Crystal, Space group, Theory, Result
C14H13BrCl2N2O2PtS, P-1, r2SCAN+rVV10, H–C nearest-neighbor distance 1.08 Å; N–C nearest-neighbor distance 1.31 Å; C–O nearest-neighbor distance 1.34 Å; O–S nearest-neighbor distance 1.48 Å; C–Br nearest-neighbor distance 1.91 Å; N–Pt nearest-neighbor distance 2.06 Å
RbInSiO4, P31c, r²SCAN, Si–O nearest-neighbor distance 1.62 Å; In–O nearest-neighbor distance 2.03 Å; Rb–O nearest-neighbor distance 3.01 Å
CeSe2Br2, C2/m, r2SCAN+rVV10, NN Se–Se separation 2.31 Å; Ce–Br nearest-neighbor distance 2.88 Å
sodium aluminum iodide, Pnma, r2SCAN+rVV10, Al–I nearest-neighbor distance 2.53 Å; Na–I nearest-neighbor distance 3.16 Å
Sc3Rh2PdSn3, P-62m, r²SCAN, Pd–Sn nearest-neighbor distance 2.73 Å; Rh–Sn nearest-neighbor distance 2.74 Å; Sc–Rh nearest-neighbor distance 2.89 Å
lithium tantalum niobium sulfide (Li2TaNbS4), P-6m2, r²SCAN, Ta–S nearest-neighbor distance 2.49 Å; Nb–S nearest-neighbor distance 2.50 Å; Li–S nearest-neighbor distance 2.55 Å
lanthanum iron silicide (LaFe2Si), R-3m, r²SCAN, Fe–Si nearest-neighbor distance 2.38 Å; La–Fe nearest-neighbor distance 2.89 Å
Ag2NiBr6, P21/c, r2SCAN+U+rVV10, Ni–Br nearest-neighbor distance 2.49 Å; Ag–Br nearest-neighbor distance 2.58 Å
Y6Rh5In, Immm, r²SCAN, Y–Rh nearest-neighbor distance 2.94 Å; Y–In nearest-neighbor distance 3.08 Å
Cs2AgSbBr6 double perovskite, Fm-3m, r2SCAN+rVV10, Ag–Br nearest-neighbor distance 2.78 Å; Sb–Br nearest-neighbor distance 2.79 Å; Cs–Br nearest-neighbor distance 3.94 Å
CaSn, Cmcm, r²SCAN, NN Sn–Sn separation 2.91 Å; Ca–Sn nearest-neighbor distance 3.25 Å
zirconium silicide (Zr5Si4), P63/mcm, r²SCAN, Zr–Si nearest-neighbor distance 2.63 Å; NN Zr–Zr separation 2.83 Å
SrRuO4, I41/a, r²SCAN, Ru–O nearest-neighbor distance 1.77 Å; Sr–O nearest-neighbor distance 2.59 Å
Ti4InC, Cmcm, r²SCAN, Ti–C nearest-neighbor distance 2.08 Å; Ti–In nearest-neighbor distance 2.97 Å
PbScO(AsO4), C2/c, r²SCAN, As–O nearest-neighbor distance 1.68 Å; Sc–O nearest-neighbor distance 1.99 Å; Pb–O nearest-neighbor distance 2.22 Å
Ti-Rh-Cu-Zn compound TiRhCuZn, F-43m, r²SCAN, Rh–Zn nearest-neighbor distance 2.61 Å; Ti–Cu nearest-neighbor distance 2.61 Å
Ba3SrIrO6, R-3c, r²SCAN, Ir–O nearest-neighbor distance 2.07 Å; Sr–O nearest-neighbor distance 2.47 Å; Ba–O nearest-neighbor distance 2.74 Å
scandium indium iridium oxide (Sc2InIrO8), Cmmm, r²SCAN, Ir–O nearest-neighbor distance 1.89 Å; In–O nearest-neighbor distance 2.03 Å; Sc–O nearest-neighbor distance 2.03 Å
double perovskite Rb2LiYBr6, -, r2SCAN+rVV10, Li–Br nearest-neighbor distance 2.67 Å; Y–Br nearest-neighbor distance 2.76 Å; Rb–Br nearest-neighbor distance 3.84 Å
Zr-Ni-Ru-Ga compound Zr3NiRu2Ga3, P-62m, r²SCAN, Ni–Ga nearest-neighbor distance 2.47 Å; Ru–Ga nearest-neighbor distance 2.70 Å; Zr–Ru nearest-neighbor distance 2.75 Å
cesium dodecachloro-closo-dodecaborate, Fm-3, r2SCAN+rVV10, NN B–B separation 1.77 Å; B–Cl nearest-neighbor distance 1.79 Å; Cs–Cl nearest-neighbor distance 3.77 Å
zirconium cobalt selenide (Zr7Co2Se2), Imm2, r²SCAN, Zr–Co nearest-neighbor distance 2.55 Å; Zr–Se nearest-neighbor distance 2.81 Å
Na5Nd4Ge4O16F, I-4, r²SCAN, Ge–O nearest-neighbor distance 1.74 Å; Nd–O nearest-neighbor distance 2.34 Å; Na–O nearest-neighbor distance 2.36 Å; Nd–F nearest-neighbor distance 2.60 Å
Nb-Pd-Zn compound NbPd15Zn4, P4/mmm, r²SCAN, Pd–Zn nearest-neighbor distance 2.71 Å; NN Pd–Pd separation 2.73 Å; Nb–Pd nearest-neighbor distance 2.75 Å
Zn3Al2SeS5, R3, r²SCAN, Al–S nearest-neighbor distance 2.26 Å; Zn–S nearest-neighbor distance 2.34 Å; Zn–Se nearest-neighbor distance 2.37 Å
AgBiF4, I41md, r²SCAN, Bi–F nearest-neighbor distance 2.16 Å; Ag–F nearest-neighbor distance 2.40 Å
Sr-Zn-Ga compound Sr3Zn7Ga4, C2/m, r²SCAN, Zn–Ga nearest-neighbor distance 2.59 Å; NN Zn–Zn separation 2.61 Å; Sr–Ga nearest-neighbor distance 3.15 Å; Sr–Zn nearest-neighbor distance 3.17 Å
Zr-Mn-Al compound ZrMn4Al, F-43m, r²SCAN, NN Mn–Mn separation 2.48 Å; Mn–Al nearest-neighbor distance 2.94 Å; Zr–Mn nearest-neighbor distance 2.94 Å
Ba-Mg-In-Al compound BaMgInAl2, Imm2, r²SCAN, NN Al–Al separation 2.78 Å; In–Al nearest-neighbor distance 2.80 Å; Mg–Al nearest-neighbor distance 2.82 Å; Ba–Al nearest-neighbor distance 3.59 Å
Fe-Ni-Ag compound FeNi6Ag, P4/mmm, r²SCAN, Fe–Ni nearest-neighbor distance 2.46 Å; NN Ni–Ni separation 2.46 Å; Ni–Ag nearest-neighbor distance 2.53 Å
dipotassium barium hexanitrocuprate(II), Fmmm, r2SCAN+U, N–O nearest-neighbor distance 1.24 Å; Cu–N nearest-neighbor distance 2.03 Å; Ba–O nearest-neighbor distance 2.84 Å; K–O nearest-neighbor distance 3.11 Å
Ca2PdSn6, Amm2, r²SCAN, Pd–Sn nearest-neighbor distance 2.60 Å; NN Sn–Sn separation 2.84 Å; Ca–Sn nearest-neighbor distance 3.28 Å